formula & space group & functional & result \\
\hline
cubic HoIr$_{3}$B & Pm$\bar{3}$m & DFT (r2SCAN) & cell volume (5 atoms) 73.30 Å³ \\
B2 ScCd & Pm-3m & SevenNet-l3i5 (machine-learned potential) & cell volume (2 atoms) 44.64 Å³ \\